Simulation summary

We ran r2SCAN+rVV10 on Cs2O2Pb in P-1 and found that its dNN(Pb–O) is 2.11 Å and its dNN(Cs–O) is 2.86 Å.
When Np2O9Rb3Sr in P-3m1 is calculated with r2SCAN meta-GGA, the dNN(Np–O) is 1.96 Å, the dNN(Sr–O) is 2.47 Å and the dNN(Rb–O) is 3.05 Å.